First-principles data

orthorhombic BaSm<sub>2</sub>Te<sub>4</sub> (space group Pnma, No. 62) was studied in r2SCAN+rVV10 (remark: 4f levels left out), where its formation energy relative to the convex hull equals 0.0 meV atom⁻¹, its mass density equals 6.16 g/cm3 and its formation energy per atom including spin-orbit coupling equals -1.836 eV per atom. Within r2SCAN, CuCo4FeSe8 (space group F-43m) is found to have a formation energy relative to the convex hull of 10 meV atom⁻¹, a cohesive energy of 3.76 eV per atom and a mass density of 6.52 g/cm3. Within r2SCAN+rVV10, monoclinic GaAlS<sub>3</sub> (space group C2/m, No. 12) is found to have a formation energy relative to the convex hull of 116 meV atom⁻¹, a cohesive energy of 4.13 eV per atom and a mass density of 3.02 g/cm3. Within r2SCAN, triclinic DyWO<sub>4</sub>Br (space group P-1, No. 2) (remark: 4f levels left out) is found to have a formation energy relative to the convex hull of 0.0 meV atom⁻¹, a mass density of 6.52 g/cm3 and a formation energy per atom including spin-orbit coupling of -2.739 eV per atom. tetragonal Rb<sub>2</sub>HfIBr<sub>5</sub> (space group I4mm, No. 107) was studied in r2SCAN+rVV10, where its formation energy relative to the convex hull equals 8 meV atom⁻¹, its cohesive energy equals 3.69 eV per atom, its mass density equals 4.68 g/cm3 and its formation energy per atom including spin-orbit coupling equals -1.770 eV per atom. Within r2SCAN+U, cubic Fr<sub>2</sub>PuBr<sub>6</sub> (space group Fm-3m, No. 225) is found to have a formation energy relative to the convex hull of 0.0 meV atom⁻¹ and a mass density of 5.40 g/cm3. orthorhombic BaLa<sub>2</sub>TiN<sub>4</sub> (space group Cmcm, No. 63) was studied in r2SCAN, where its formation energy relative to the convex hull equals 35 meV atom⁻¹, its cohesive energy equals 5.71 eV per atom and its mass density equals 5.89 g/cm3. Within r2SCAN+rVV10, rhombohedral Na<sub>4</sub>LaAc<sub>3</sub>Te<sub>8</sub> (space group R-3m, No. 166) is found to have a formation energy relative to the convex hull of 2 meV atom⁻¹, a cohesive energy of 4.17 eV per atom, a mass density of 5.61 g/cm3 and a formation energy per atom including spin-orbit coupling of -1.641 eV per atom. Within r2SCAN+rVV10, tetragonal Cs<sub>2</sub>RaBr<sub>4</sub> (space group I-42d, No. 122) is found to have a formation energy relative to the convex hull of 16 meV atom⁻¹, a cohesive energy of 3.55 eV per atom, a mass density of 4.89 g/cm3 and a formation energy per atom including spin-orbit coupling of -2.234 eV per atom. Within r2SCAN+U, monoclinic K<sub>2</sub>TlPuCl<sub>6</sub> (space group P2<sub>1</sub>/c, No. 14) is found to have a formation energy relative to the convex hull of 31 meV atom⁻¹ and a mass density of 3.77 g/cm3. double perovskite Ca<sub>3</sub>TeO<sub>6</sub> was studied in r2SCAN, where its formation energy relative to the convex hull equals 0.0 meV atom⁻¹, its cohesive energy equals 5.17 eV per atom, its mass density equals 4.40 g/cm3 and its formation energy per atom including spin-orbit coupling equals -2.611 eV per atom. K2AuH3 (space group C2/c) was studied in r2SCAN, where its formation energy relative to the convex hull equals 36 meV atom⁻¹, its cohesive energy equals 2.29 eV per atom, its mass density equals 3.86 g/cm3 and its formation energy per atom including spin-orbit coupling equals -0.268 eV per atom. orthorhombic Fr<sub>4</sub>ZnBi<sub>2</sub> (space group C222<sub>1</sub>, No. 20) was studied in r2SCAN+rVV10, where its formation energy relative to the convex hull equals 0.0 meV atom⁻¹, its mass density equals 6.42 g/cm3 and its formation energy per atom including spin-orbit coupling equals -0.471 eV per atom. monoclinic MnMoSe<sub>4</sub> (space group Cm, No. 8) was studied in r2SCAN+rVV10, where its formation energy relative to the convex hull equals 158 meV atom⁻¹, its cohesive energy equals 3.94 eV per atom and its mass density equals 6.16 g/cm3. alpha-Mg<sub>2</sub>V<sub>2</sub>O<sub>7</sub> was studied in r2SCAN, where its formation energy relative to the convex hull equals 0.0 meV atom⁻¹, its cohesive energy equals 5.75 eV per atom and its mass density equals 3.39 g/cm3. Measurements on Mg2V2O7 (triclinic, P-1) find a density of 3.1 g/cm³. Within r2SCAN+rVV10, tetragonal Tl<sub>2</sub>CdGeS<sub>4</sub> (space group I-42m, No. 121) is found to have a formation energy relative to the convex hull of 0.0 meV atom⁻¹, a cohesive energy of 3.37 eV per atom, a mass density of 6.14 g/cm3 and a formation energy per atom including spin-orbit coupling of -0.531 eV per atom.